First-principles data

crystal; space group; case; functional; remark; result; lab value
cadmium chromium selenide spinel; -; -; PBE0; -; "isotropic shear modulus 29.8 GPa; Young's modulus of a randomly oriented polycrystal 78.8 GPa; isotropic transverse contraction ratio 0.321; elastic modulus C11 100 GPa; elastic modulus C12 60.2 GPa; elastic modulus C13 60.2 GPa"; -
BiCs5Mo4O16; #15; -; DFT-r2SCAN; -; theoretical density 4.78 g/cm^3; -
La2Pd4In5; Fmmm; -; DFT-r2SCAN; -; "reflectivity at 450 nm 44 %; reflectivity at 550 nm 48 %; reflectivity at 633 nm 56 %; reflectivity at 650 nm 57 %"; -
Ag2HgSSnTe3; #8; -; r²SCAN shifted to the HSE06 gap+SOC; -; "n (λ = 589 nm, E at 18° to a) 2.92; n(589 nm) at 17° from c 3.27; index of refraction along b at a wavelength of 589 nm 3.22"; -
Pmn21 Cu3AsS4(010) on Fm-3m Cs2TeCl6(111); -; -; r²SCAN+rVV10 with HSE06 band edges; -; "VBO (Cu3AsS4 − Cs2TeCl6) 1.64 eV; CBO (Cu3AsS4 − Cs2TeCl6) -0.58 eV"; -
scandium tungstate (Sc2W3O12); #60; -; DFT-r2SCAN; -; "energy above the convex hull 0.0 meV/atom; crystal binding energy relative to isolated atoms 6.68 eV atom⁻¹; theoretical density 4.43 g/cm^3; formation energy E_f calculated with spin–orbit coupling (SOC) -2.786 eV atom⁻¹"; density 4.49 g/cm³, formation enthalpy -4657 kJ/mol
Cl6KRb2Tl; #148; -; SG4; -; formation enthalpy -1.44 eV atom⁻¹; -
Br3Gd2N; #2; -; r²SCAN+rVV10; -; "centroid of the Gd-projected phonon DOS 122 1/cm; centroid of the N-projected phonon DOS 486 1/cm; centroid of the Br-projected phonon DOS 106 1/cm"; -
BCu4Mg2Sc2; #139; -; DFT (LDA); doubtful: it includes the strain energy of another functional's geometry; formation enthalpy -0.02 eV atom⁻¹; -
K2NaH2IO6·4H2O; #2; -; r²SCAN+rVV10; -; "hole eff. mass (14° from [011]) 15 m₀; hole eff. mass (26° from [1−11]) 26 m₀"; -
CdTe; P6422; Cd on Te's site, in the growth that favours it most; r²SCAN+rVV10 with HSE06 band edges; "further charges may be stable; From another starting structure this defect rearranged the whole cell, so a lower form exists, its energies are upper limits, and its levels may be wrong"; formation energy (EF = Eg/2) 1.15 eV; -
HO6Ti2V; #14; -; r²SCAN+U; -; "Ti 3d electron count per atom (filled states) 1.9; Ti 3d-band center vs. VBM (occupied states) -4.90 eV; V 3d electron count per atom (filled states) 3.1; V 3d-band center vs. VBM (occupied states) -2.20 eV; O 2p electron count per atom (filled states) 4.9; O 2p-band center vs. VBM (occupied states) -4.24 eV"; -
HfMgN2; #141; -; DFT-r2SCAN; -; "one-dimensional rms displacement of Mg atoms at 298 K 0.072 Å; one-dimensional rms displacement of Hf atoms at 298 K 0.055 Å; one-dimensional rms displacement of N atoms at 298 K 0.061 Å"; -
MgSbY; #139; -; r²SCAN+rVV10; -; "Y 4d electron count per atom (filled states) 2.4; occupied Y 4d band center relative to the Fermi level -2.45 eV; Sb 5s electron count per atom (filled states) 1.6; occupied Sb 5s band center relative to the Fermi level -10.43 eV; Sb 5p electron count per atom (filled states) 4.2; occupied Sb 5p band center relative to the Fermi level -3.63 eV"; -
AuGaTe2; #1; -; DFT-HSE06; -; calculated E_gap 0.90 eV; -
BiMn2Na3O6; #5; (001) biaxial strain, ε = +1.5%; EV93; doubtful; hole effective mass (harmonic mean over directions) 1.914 m₀; -
In in Au at 550 K; -; -; DFT-r2SCAN; -; "free energy of solute segregation to grain boundaries -0.295 eV; strongest segregation energy -0.267 eV; change in crystal volume due to one solute atom 3.155 Å³"; -
AlCo2Nb2Sb; #122; at T = 300 K; DFT-r2SCAN; -; "frequency below which phonons contribute 50% of κL in 100 nm grains 106 1/cm; frequency below which phonons contribute 90% of κL in 100 nm grains 193 1/cm"; -
CsRbAuP; P21/m; -; DFT-r2SCAN; doubtful; "average ε∞ 6.057; long-wavelength index of refraction (isotropic average) 2.461"; -
Al3Pd2; #139; -; DFT-r2SCAN; -; "imaginary dielectric function ε2 (interband only) at 3 eV 13; imaginary dielectric function ε2 (interband only) at 5 eV 8.4"; -
Li4P2Sr; #166; substitutional S on the P site (S_P), at the allowed chemical potentials that minimize its formation energy; r²SCAN with HSE06 band edges; -; "defect formation energy of the +1 charge state for EF at the valence band edge -0.94 eV; defect formation energy of the 0 charge state for EF at the valence band edge 0.68 eV"; -
Sr2InAlO5; Ima2; -; DFT-r2SCAN; -; magnetic moment per atom 0.00 μB/atom; -
In2La6Zn; #189; -; DFT-r2SCAN; -; magnetic moment per atom 0.04 μB/atom; -
Ag2CaSr; #38; -; DFT-r2SCAN; -; (ρλ)_max (worst transport axis) 19.5 ×10⁻¹⁶ Ω m²; -